Simulation summary

* cubic Ta3TiC4 (Pm-3m): r2SCAN meta-GGA unit-cell volume (8 atoms) 87.12 Å³
* monoclinic AgPt2Ru3 (Cm): SevenNet-0 (machine-learned potential) unit-cell volume (Z = 2) 184.2 Å³, volume per atom 15.35 Å³
* tetragonal Al2CuLiSe4 (I-42m): r2SCANh cell volume V 352.3 Å³, number of atoms in the cell 16
* trigonal Bi4SiSe7 (P-3m1): r2SCAN+D4 unit-cell volume (Z = 1) 334.6 Å³
* ZnAl3AsTe4 (P1): PET-OMAD-S (machine-learned potential) cell volume V 507.5 Å³, number of formula units Z 2
* monoclinic Ni2CuO3 (C2/m): r2SCAN meta-GGA unit cell volume (24 atoms) 223.2 Å³, volume per atom 9.300 Å³
* monoclinic Ni4RuCo3Si4 (Pm): MACE-MPA-0 (machine-learned potential) unit cell volume 134.8 Å³, number of formula units Z 1
* monoclinic Cd3MgSb4 (Pc): r2SCAN+rVV10 unit cell volume 459.0 Å³, number of formula units Z 2, volume per atom 28.69 Å³
* orthorhombic AgCu4Pd (Cmmm): r2SCAN meta-GGA unit cell volume 156.1 Å³, number of formula units Z 2, volume per atom 13.01 Å³
* monoclinic In2ZnCu2Se3S2 (Cm): HSE06 hybrid DFT cell volume V (Z = 2) 463.4 Å³
* MgY3N (Pm-3m): SCAN+rVV10 cell volume 114.7 Å³, number of atoms in the cell 5
* FeB-type CuLa: r2SCAN meta-GGA cell volume 196.6 Å³, number of atoms in the cell 8
* rhombohedral TaVGe2 (R-3m): DFT (PBE) conventional cell volume (hexagonal axes) 205.8 Å³, number of atoms in the cell 12, volume per atom 17.15 Å³
* CuBiOTe (P4/nmm): r2SCAN meta-GGA volume of the unit cell (8 atoms) 156.6 Å³, volume per atom 19.57 Å³
* tetragonal LaNaSbI (P4/mmm): DFT (PBE) conventional cell volume 140.3 Å³, number of formula units Z 1
* rhombohedral Bi2S3 (R-3c): AM05 unit cell volume (hexagonal axes) 824.8 Å³, number of atoms in the cell 30, volume per atom 27.49 Å³
* hexagonal Ba3BO3P (P63/mmc): r2SCAN+rVV10 unit cell volume 352.6 Å³, number of formula units Z 2
* monoclinic ordered GeS0.5Te0.5 (Cm): HSE06 hybrid DFT unit-cell volume (8 atoms) 196.1 Å³
* tetragonal Sn3Pt12Co (P4/mmm): r2SCAN meta-GGA volume of the conventional unit cell (Z = 1) 253.9 Å³
* KAg2SbS4 (I-42m): BEEF-vdW unit cell volume 432.3 Å³, number of atoms in the cell 16
* trigonal Ga6NP4As (P3m1): HSE06 hybrid DFT volume of the conventional unit cell (12 atoms) 230.4 Å³
* orthorhombic Zn2LaGeN (Cmcm): r2SCAN meta-GGA volume of the unit cell (Z = 4) 336.8 Å³
* monoclinic InTi (P21/m): MACE-MPA-0 (machine-learned potential) volume of the unit cell (Z = 2) 76.46 Å³
* AgPtAu (C2/c): EAM (force field) volume of the conventional unit cell (Z = 4) 189.9 Å³